{"compound": "BaZrPb2O6", "space_group": "P4mm, no. 99", "method": "PBEsol0", "unit cell volume (Z = 1) [Å³]": 146.3}
{"compound": "HfVSi", "space_group": "P4/nmm", "method": "OFR2", "unit cell volume (6 atoms) [Å³]": 93.68, "volume per atom [Å³]": 15.61}
{"compound": "Li4CdN2", "space_group": "R-3m, no. 166", "method": "r²SCAN", "unit cell volume (hexagonal axes) [Å³]": 230.0, "number of atoms in the cell": 21, "volume per atom [Å³]": 10.95}
{"compound": "Hg4ZnAs2Br4", "space_group": "I-4, no. 82", "method": "r²SCAN+rVV10", "unit cell volume (Z = 2) [Å³]": 720.5}
{"compound": "orthorhombic palladium monosilicide", "method": "PET-OMat-S (machine-learned potential)", "unit cell volume [Å³]": 120.5, "number of atoms in the cell": 8, "volume per atom [Å³]": 15.06}
{"compound": "V2Nb2CN3", "space_group": "P4mm, no. 99", "method": "HSE06", "unit cell volume [Å³]": 77.73, "number of atoms in the cell": 8, "volume per atom [Å³]": 9.716}
{"compound": "Co2ZrTa2Te4", "space_group": "P-3m1, no. 164", "method": "r²SCAN+rVV10", "unit cell volume (Z = 1) [Å³]": 225.2, "volume per atom [Å³]": 25.02}
{"compound": "hexagonal barium titanium sulfide", "space_group": "P63/mmc, no. 194", "method": "r²SCAN", "unit cell volume (10 atoms) [Å³]": 232.5, "volume per atom [Å³]": 23.25}